DFT results

Task: estimate the r2SCAN+rVV10 result for Fd-3m ZrW2(110) on Pm-3m RbHgF3(110).
Answer: smallest cross-interface atomic separation 2.16 Å and interface dipole -1.09 eV

Q: What does DFT-r2SCAN give for LuRuGa2 in P2_1/m?
A: The imaginary part of the interband dielectric function at 0.5 eV is 40, the imaginary part of the interband dielectric function at 0.75 eV is 36, the imaginary part of the interband dielectric function at 1 eV is 33, the imaginary part of the interband dielectric function at 1.25 eV is 26, the imaginary part of the interband dielectric function at 1.5 eV is 24 and the imaginary part of the interband dielectric function at 2 eV is 20.

Task: estimate the DFT-r2SCAN result for ordered Sn0.875Ge0.125 in Cm.
Answer: cell volume per atom 33.7 Å³/atom

Q: What does DFT-r2SCAN give for Nd3GaO6 in Cmc21 (at 300 K)?
A: The heat-carrier mean free path (median) is 65 nm, the median group velocity of heat-carrying phonons is 2.7 km/s and the median lifetime of heat-carrying phonons is 17 ps.

Task: estimate the DFT-r2SCAN result for BiB3O6 in Pca21.
Answer: vibrational frequency with the highest IR intensity 1247 1/cm, integrated intensity of the strongest infrared absorption band 880 km/mol, total intensity of the IR-active modes 11241 km/mol and highest polar LO phonon frequency 1331 1/cm

Task: estimate the DFT-PBEsol result for Bi3SbS4O4 in Amm2.
Answer: K_0 80 GPa

Task: estimate the r2SCAN+U result for LiMn(PO4)(OH) in P-1.
Answer: convex hull distance ΔE_hull 0.0 meV per atom and mass per unit volume 3.33 g/cm³

Q: What does HSE06+SOC give for p-type conduction in SrZnHf2N4 in Cmcm?
A: The Seebeck coefficient S at T = 600 K and doping concentration 1e+18 cm⁻³ is 636 uV/K, the Seebeck coefficient S at T = 600 K and doping concentration 1e+19 cm⁻³ is 441 uV/K, the Seebeck coefficient S at T = 600 K and doping concentration 1e+20 cm⁻³ is 270 uV/K and the Seebeck coefficient S at T = 600 K and doping concentration 1e+21 cm⁻³ is 136 uV/K.

Q: What does Boltzmann equation in the hybrid HSE06 give for LiCoSiO4 in P4_122 (temperature: 300)?
A: The average lattice thermal conductivity at room temperature from the Boltzmann transport equation (HSE06) is 46.77 W/(m·K), the κ_L along the lowest-κ_L direction (HSE06, 300 K) is 46.5 W/(m·K), the anisotropy factor κ_lat(max)/κ_lat(min) at room temperature from the BTE with the HSE06 hybrid functional is 1.01, the mean relative phonon linewidth at room temperature (BTE, HSE06) is 0.35 % and the off-diagonal share of the lattice thermal conductivity at room temperature in an HSE06 BTE calculation is 1.09 %.

Q: What does DFT-HSE06 give for C21H17ClFN3O2 in P1?
A: The calculated band-gap energy is 4.41 eV.

Task: estimate the r2SCAN+rVV10 result for C2/m CuAl(001) on P4/nmm SnO(001) (remark: this method failed a lab check: work of separation).
Answer: work of separation 1.03 J m⁻²

Task: estimate the a hydrogen-like model (on r2SCAN+rVV10's band mass) result for Be incorporated on the Al sublattice (Be_{Al}) in Ag2Al2Te3S in C2 (remark: a hydrogen-like estimate).
Answer: deepest defect transition level, from the nearer of the VBM and CBM 0.07 eV and acceptor level above the VBM 0.07 eV

Q: What does HSE06+SOC give for ordered W0.75Mo0.25Se2 in P-6m2?
A: The thermoelectric power of the undoped crystal at 900 K with density-of-states scattering is 198 uV/K.

Task: estimate the r2SCAN+rVV10 result for Mg2TeS in P3m1.
Answer: Te-site V_zz 11.2 ×10²¹ V/m², electric field gradient asymmetry η at the tellurium nucleus 0.00, S-site V_zz -2.59 ×10²¹ V/m², electric field gradient asymmetry η at the sulfur nucleus 0.00, size of the S NMR quadrupolar coupling C_Q 4.35 MHz and highest NQR transition frequency for S 2.17 MHz

Task: estimate the r2SCAN+SOC result for Cd2Ge2AsP3 in C2.
Answer: spin-orbit splitting energy Δ_0 of the valence band 0.14 eV, spin-splitting energy ΔE (VB) 3 meV, valence-band spin-splitting coefficient α 0.26 eV Å, spin-splitting energy ΔE (CB) 0.00 meV and SOC-induced spin-splitting parameter α (conduction band) 0.17 eV Å

Task: estimate the PBE0 result for Li7AlNb2O10 in P-1.
Answer: cell volume per atom 8.8 Å³/atom